- Cs2RbUCl6 (Pmmn): r2SCAN+U energy of formation -2.3 eV/atom
- AgMoO2(PO4) (P21/c): r2SCAN electrons per atom (filled shells, Ag 4d) 9.9, band centre from the valence band top (filled shells, Ag 4d) -1.09 eV, electrons per atom (filled shells, Mo 4d) 3.4, band centre from the valence band top (filled shells, Mo 4d) -4.89 eV, electrons per atom (filled shells, P 3p) 1.0, band centre from the valence band top (filled shells, P 3p) -5.84 eV
- YPt2Ga (P63/mmc): r2SCAN permittivity at 633 nm (ε1) -4.7, permittivity at 633 nm (ε2) 12
- CaGaSn (P6₃/mmc, hexagonal): r2SCAN states at the Fermi level 0.099 per eV per atom
- Al5O6(BO3) (Cmc21): HSE06 calculated least direct gap 6.82 eV, calculated band gap with spin-orbit coupling 6.79 eV
- La3Gd5O12 (I212121): r2SCAN elastic constant (C11) 189 GPa, elastic constant (C12) 105 GPa, elastic constant (C13) 106 GPa, elastic constant (C22) 187 GPa, elastic constant (C23) 106 GPa, elastic constant (C33) 190 GPa
- WRu₃CoSi₅ (P4mm, tetragonal), biaxial ε∥ = +1.2%, (001) plane: PET-OMat-S (machine-learned potential) volume 13 Å³/atom
- Cs₂Cu₂AuI₆ (C2/m, monoclinic): r2SCAN+rVV10 energy above hull 64 meV/atom, cohesive energy 2.75 eV/atom, density 5.47 g/cm³, formation energy with spin-orbit coupling -0.698 eV/atom